First-principles data

Task: estimate the r2SCAN+rVV10 result for sodium copper chromium selenide (Na4Cu3Cr6Se12) (space group P1).
Answer: magnetic moment 19.0 μB per formula unit